Q: What does r2SCAN give for monoclinic Ba₂LaCu₅S₆ (space group C2/m, No. 12)?
A: The electron Frohlich coupling is 1.60, the electron polaron binding is 43 meV, the electron polaron mass is 1.1 m_e, the hole Frohlich coupling is 1.89, the hole polaron binding is 51 meV and the hole polaron mass is 1.6 m_e.

Task: estimate the r2SCAN result for rhombohedral Sc₃IrO₆ (space group R-3, No. 148).
Answer: electron Frohlich coupling 3.43, electron polaron binding 259 meV, hole Frohlich coupling 3.17, hole polaron binding 238 meV and mean longitudinal polar phonon 72 meV

Q: What does r2SCAN give for olivine-type CaYGaO₄ (space group Pnma, No. 62)?
A: The electron Frohlich coupling is 1.90, the electron polaron binding is 135 meV, the electron polaron mass is 0.65 m_e and the mean longitudinal polar phonon is 69 meV.

Task: estimate the r2SCAN result for FeAs4 (space group C2221).
Answer: electron Frohlich coupling 0.200, electron polaron binding 6.9 meV, electron polaron mass 0.82 m_e and mean longitudinal polar phonon 34 meV

Task: estimate the r2SCAN result for tetragonal AgCuCdSiSe₄ (space group I-4, No. 82).
Answer: electron Frohlich coupling 0.280, electron polaron binding 6.4 meV, electron polaron mass 0.11 m_e, hole Frohlich coupling 0.679, hole polaron binding 16 meV and hole polaron mass 0.81 m_e

Q: What does r2SCAN+rVV10 and r2SCAN give for cubic Rb₂PtCl₆ (space group Fm-3m, No. 225)?
A: The electron Frohlich coupling is 3.10, the electron polaron binding is 46 meV, the electron polaron mass is 1.3 m_e, the hole Frohlich coupling is 7.21 and the mean longitudinal polar phonon is 14 meV.

Task: estimate the r2SCAN result for orthorhombic RbLiO (space group Pnma, No. 62).
Answer: electron Frohlich coupling 3.22, electron polaron binding 123 meV, electron polaron mass 0.84 m_e and mean longitudinal polar phonon 37 meV

Q: What does r2SCAN+rVV10 and r2SCAN give for cubic SrPo (space group Fm-3m, No. 225)?
A: The electron Frohlich coupling is 1.21, the electron polaron binding is 22 meV, the electron polaron mass is 0.44 m_e, the hole Frohlich coupling is 1.32, the hole polaron binding is 24 meV and the hole polaron mass is 0.71 m_e.

Q: What does r2SCAN give for orthorhombic Bi₂O₂S (space group Pnnm, No. 58)?
A: The electron Frohlich coupling is 0.944, the electron polaron binding is 39 meV and the electron polaron mass is 0.26 m_e.

Task: estimate the r2SCAN result for hexagonal Bi₂Ge₃O₉ (space group P6₃/m, No. 176).
Answer: electron Frohlich coupling 2.71, electron polaron binding 152 meV, electron polaron mass 1.5 m_e, hole Frohlich coupling 3.71, hole polaron binding 212 meV and hole polaron mass 3.8 m_e

Q: What does r2SCAN give for monoclinic Er(SeO₃)F (space group P2₁/c, No. 14)?
A: The electron Frohlich coupling is 4.21, the electron polaron binding is 231 meV, the electron polaron mass is 5.1 m_e, the hole Frohlich coupling is 5.73 and the mean longitudinal polar phonon is 52 meV.

Task: estimate the r2SCAN result for monoclinic LuP₃O₉ (space group Cc, No. 9).
Answer: electron Frohlich coupling 2.54, electron polaron binding 178 meV, electron polaron mass 0.89 m_e and mean longitudinal polar phonon 68 meV

Q: What does r2SCAN+rVV10 and r2SCAN give for orthorhombic Sc₂TeSe₂ (space group Immm, No. 71)?
A: The electron Frohlich coupling is 0.804, the electron polaron binding is 27 meV, the electron polaron mass is 0.61 m_e, the hole Frohlich coupling is 0.587, the hole polaron binding is 20 meV and the hole polaron mass is 0.28 m_e.

Task: estimate the r2SCAN+rVV10 and r2SCAN result for C3H5LiO2 (space group P21/c).
Answer: electron Frohlich coupling 4.59, electron polaron binding 271 meV and mean longitudinal polar phonon 55 meV

Q: What does r2SCAN give for cubic SrZr₃O₄F₆ (space group Fm-3m, No. 225)?
A: The electron Frohlich coupling is 17.0, the hole Frohlich coupling is 23.8 and the mean longitudinal polar phonon is 62 meV.

Task: estimate the r2SCAN+rVV10 and r2SCAN result for orthorhombic Tl₂S₅ (space group P2₁2₁2₁, No. 19).
Answer: electron Frohlich coupling 2.81, electron polaron binding 41 meV, electron polaron mass 1.9 m_e, hole Frohlich coupling 3.78, hole polaron binding 55 meV and hole polaron mass 4.6 m_e